At the Meep, on r2SCAN+rVV10 level, tetragonal Cu$_{2}$In$_{2}$La (P4/nmm, #129) shows a wire-grid extinction ratio at 193 nm of 13.1 dB and a wire-grid transmittance at 193 nm of 28 %.
According to LDA, orthorhombic Cl$_{7}$RbSc$_{2}$ (Cmmm, #65) (under biaxial strain of -3% in the (001) plane) has a theoretical smallest direct gap of 2.272 eV.
According to r²SCAN, trigonal FeH$_{6}$MgRb$_{2}$ (P$\bar{3}$m1, #164) (absolute temperature 300 K) has a median speed (heat carriers along the worst direction) of 1.5 km/s and a median lifetime (heat carriers along the worst direction) of 13 ps.
At the r2SCAN+U level, triclinic Mo$_{2}$O$_{23}$P$_{4}$Si$_{4}$ (P$\bar{1}$, #2) shows a bulk modulus of 32 GPa.